crystal	space group	case	theory	remark	result
cubic SrTl(110)/cubic ScPtSb(110) interface	-	-	r2SCAN+rVV10	this method failed a lab check: work of separation	W<sub>sep</sub> 1.48 J m⁻²
monolayer arsenene stacked on monolayer HgI<sub>2</sub>	-	-	r2SCAN+rVV10 with HSE06 band edges	this method failed a lab check: barrier for holes	band offset VBM(HgI<sub>2</sub>) − VBM(arsenene) -0.724 eV
SrRhZn3	P4/nmm	Zn migration by the interstitial mechanism, path: the easiest	r2SCAN on a learned potential's paths	-	barrier height for migration 0.82 eV
hexagonal SrIn<sub>2</sub>P<sub>2</sub>(0001) contacted by fcc Al(111)	-	-	r2SCAN+rVV10 with HSE06 band edges	this method failed a lab check: a barrier's change between two metals on one substrate	n-type SBH 0.872 eV; p-type SBH 0.130 eV
TiMoGe2Si2	Amm2	-2% uniaxial strain along [001]	r²SCAN	-	lowest ω<sub>opt</sub>(Γ) (< 0 if imaginary) 137.0 cm-1
AcP	Fm-3m	temperature: 900, bands: hse06, carriers: electrons, doping: 19	perturbation theory (r2SCAN)	-	ε<sub>∞</sub> (AMSET input) 13.1
Na3Fe3(PO4)4	C2/c	-	HSE06	-	calculated band-gap energy 3.76 eV
K<sub>4</sub>Tl<sub>3</sub>Cl<sub>8</sub>	C2/m	-	r2SCAN+rVV10	-	per-atom electron population of the occupied K(3p) states 6.0; occupied K 3p band center relative to the Fermi level -11.89 eV; per-atom electron population of the occupied Tl(6s) states 1.8; occupied Tl 6s band center relative to the Fermi level -3.48 eV; per-atom electron population of the occupied Tl(6p) states 0.9; per-atom electron population of the occupied Cl(3p) states 5.6
BaGa<sub>2</sub>B<sub>2</sub>O<sub>7</sub>	Cmcm	mobile holes (h⁺)	HSE06 with spin–orbit coupling	-	600 K Seebeck coefficient when doped to 1e+18 carriers per cubic centimeter 794 μV K⁻¹; 600 K Seebeck coefficient when doped to 1e+19 carriers per cubic centimeter 596 μV K⁻¹; 600 K Seebeck coefficient when doped to 1e+20 carriers per cubic centimeter 397 μV K⁻¹; 600 K Seebeck coefficient when doped to 1e+21 carriers per cubic centimeter 199 μV K⁻¹
CsBiSiS4	P21/c	-	HSE06	-	calculated band-gap energy 3.15 eV
LiHgI3	Cmc21	-	r2SCAN+rVV10	-	compression modulus 15 GPa
Tl<sub>4</sub>ThTe<sub>4</sub>	C2/m	-	r2SCAN with spin–orbit coupling	-	VB spin splitting 0.00 meV; valence-band spin-splitting coefficient α 0.00 eV Å; spin-orbit-induced spin splitting in the conduction band 0.00 meV; conduction-band spin-splitting coefficient α 0.00 eV Å
Fe<sub>11</sub>Si	Cmmm	-	r²SCAN	-	magnetization M 2.32 μ_B/atom
K<sub>2</sub>Se<sub>3</sub>	Cmc2<sub>1</sub>	-	r2SCAN and r2SCAN+rVV10	signs depend on the cell's orientation	linear EO (Pockels) coefficient r<sub>33</sub> 33.7 pm/V; linear EO (Pockels) coefficient r<sub>51</sub> 28.9 pm/V; linear EO (Pockels) coefficient r<sub>13</sub> 23.3 pm/V; linear EO (Pockels) coefficient r<sub>23</sub> 2.93 pm/V; linear EO (Pockels) coefficient r<sub>42</sub> 2.70 pm/V
MgAg<sub>2</sub>Sb	P4/mmm	-	r²SCAN	-	bare conduction-electron plasma energy E<sub>p</sub> 6.21 eV; minimum Drude plasma frequency over polarization directions 5.90 eV; position of the lowest plasmon resonance 11.83 eV; solar absorptivity of the opaque material 39 %; fraction of daylight transmitted by a 10-nm-thick film 15 %; hyperbolic spectral bandwidth Δ(ħω) 0.00 eV
beta-K<sub>2</sub>CO<sub>3</sub>	-	-	r²SCAN	elastically unstable	C<sub>11</sub> 79.0 GPa; C<sub>12</sub> 30.8 GPa; C<sub>13</sub> 24.6 GPa; C<sub>22</sub> 80.1 GPa; C<sub>23</sub> 26.5 GPa; C<sub>33</sub> 40.5 GPa
Zr2IrCo	R-3m	-	PBEsol+DMFT	-	highest long-lived on-site d-electron moment in the paramagnetic (PM) phase 0.750 μB; max. instantaneous d moment 1.538 μB; quasiparticle mass renormalization 1.776
PbNb<sub>3</sub>S<sub>6</sub>	P6<sub>3</sub>/mcm	mobile electrons	HSE06 with spin–orbit coupling	-	600 K Seebeck coefficient when doped to 1e+18 carriers per cubic centimeter 23 μV K⁻¹; 600 K Seebeck coefficient when doped to 1e+19 carriers per cubic centimeter 23 μV K⁻¹; 600 K Seebeck coefficient when doped to 1e+20 carriers per cubic centimeter 24 μV K⁻¹; 600 K Seebeck coefficient when doped to 1e+21 carriers per cubic centimeter 32 μV K⁻¹
cubic AlAs(110) contacted by rhombohedral B<sub>13</sub>C<sub>2</sub>(0001)	-	-	r2SCAN+rVV10 with HSE06 band edges	this method failed a lab check: a barrier's change between two metals on one substrate	n-type SBH 0.99 eV; p-type SBH 0.99 eV
ZnMnZrS<sub>4</sub>	Imma	-	r²SCAN	-	C<sub>11</sub> 115 GPa; C<sub>12</sub> 42.0 GPa; C<sub>13</sub> 64.0 GPa; C<sub>22</sub> 139 GPa; C<sub>23</sub> 56.4 GPa; C<sub>33</sub> 103 GPa
Sc<sub>2</sub>Ni<sub>2</sub>Ge	Immm	+3% biaxial strain in the (010) plane, other dimensions held	HSE06	-	calculated band-gap energy 0.00 eV
Ca<sub>5</sub>TaN<sub>5</sub>	Pbcm	-	r²SCAN	-	B/G ratio 2.01; longitudinal elastic wave velocity (v<sub>l</sub>) 6.09 km/s; S-wave velocity V<sub>S</sub> 3.33 km/s; average sound velocity 3.71 km/s; Debye temperature (Θ<sub>D</sub>) 437 K; minimum lattice thermal conductivity 1.1 W m⁻¹ K⁻¹
P<sub>4</sub>Se<sub>3</sub>	P2<sub>1</sub>/m	-	r2SCAN+rVV10	-	compression modulus 10 GPa
YIn<sub>7</sub>	Fm-3m	-	r²SCAN	-	yttrium 4d density of states at the Fermi energy per eV per yttrium atom 0.62; indium 5s density of states at the Fermi energy per eV per indium atom 0.12; indium 5p density of states at the Fermi energy per eV per indium atom 0.29
Y<sub>3</sub>MgN	R-3c	-	r²SCAN	-	absorption cross section per particle volume (C<sub>abs</sub>/V) for a small sphere immersed in water, 400 to 700 nm 17 μm²/μm³; absorption cross section per particle volume (C<sub>abs</sub>/V) for a small sphere immersed in water, 700 to 1350 nm 6.9 μm²/μm³
Rb<sub>2</sub>Cu<sub>2</sub>TiS<sub>4</sub>	P4<sub>2</sub>/mcm	substitutional F impurity at the S site	r2SCAN with HSE06 band edges	further charges may be stable	charge-state transition level (+/0) referenced to the VBM 1.57 eV; charge-state transition level (+/0) under the CBM 1.07 eV
Ba2YCu2CoO7	Pmmm	-	HSE06	-	calculated smallest valence-to-conduction band separation at the same k-point 1.80 eV
Sr<sub>2</sub>TiTaO<sub>6</sub>	P-1	-	HSE06	-	calculated band-gap energy 1.36 eV
Sr<sub>2</sub>Pt<sub>3</sub>ZnSn<sub>4</sub>	P-4m2	-	r²SCAN	-	ε<sub>2</sub>^inter(0.5 eV) 53; ε<sub>2</sub>^inter(0.75 eV) 30; ε<sub>2</sub>^inter(1 eV) 23; ε<sub>2</sub>^inter(1.25 eV) 20; ε<sub>2</sub>^inter(1.5 eV) 18; ε<sub>2</sub>^inter(2 eV) 15
Na2ZnGeS4	I-4, no. 82	-	r2SCAN with spin–orbit coupling	-	VB spin splitting 0.00 meV; spin-orbit-induced spin splitting in the conduction band 0.00 meV
Ti<sub>2</sub>GaC MAX phase	P6<sub>3</sub>/mmc	substitutional Pb impurity at the Ti site, 1 in 16	r2SCAN+SOC	doubtful: it includes the strain energy of another functional's geometry	energy of substitution 5.15 eV
Cu<sub>3</sub>Ag<sub>3</sub>Zn<sub>2</sub>	Pm	-	r²SCAN	-	bare conduction-electron plasma energy E<sub>p</sub> 7.89 eV; minimum Drude plasma frequency over polarization directions 7.18 eV; −Re(ε)/Im(ε) at a wavelength of 633 nm 3.2; solar absorptivity of the opaque material 16 %; fraction of daylight transmitted by a 10-nm-thick film 42 %; hyperbolic spectral bandwidth Δ(ħω) 0.00 eV